Within r2SCAN+rVV10, C$_{13}$H$_{12}$MnN$_{8}$ in P-1 is found to have an elastic constant (C11) of 16.3 GPa, an elastic constant (C12) of 9.2 GPa, an elastic constant (C13) of 11.6 GPa, an elastic constant (C22) of 23.5 GPa, an elastic constant (C23) of 12.8 GPa and an elastic constant (C33) of 22.5 GPa.